First-principles data

| Crystal | Space group | Functional | Result |
|---|---|---|---|
| LuBiCd2O6 | R-3 | r2SCAN meta-GGA | number of 5d electrons per lutetium atom in filled states 1.3; band center ε_5d − E_VBM of occupied Lu states -2.59 eV; number of 4f electrons per lutetium atom in filled states 14; band center ε_4f − E_VBM of occupied Lu states -1.44 eV; number of 6s electrons per bismuth atom in filled states 1.0; band center ε_6s − E_VBM of occupied Bi states -8.56 eV |
| trigonal Rb3As5O9 | P31m, trigonal | r2SCAN meta-GGA | E above hull 7 meV/atom; cohesion energy 4.00 eV per atom; ρ_calc 3.63 g/cm^3 |
| rhombohedral Mn3Ge2 (manganese germanide) | R-3m, rhombohedral | r2SCAN meta-GGA | ρ_calc 6.83 g/cm^3; decomposition energy ΔEd (compound minus competing phases) 64 meV/atom; cohesion energy 3.61 eV per atom; electronic DOS g(EF) 0.41 per eV per atom |
| triclinic C13H10INO4 | P-1, triclinic | r2SCAN+rVV10 | magnitude of CQ(I) 1918 MHz; frequency of the uppermost I NQR line 573 MHz |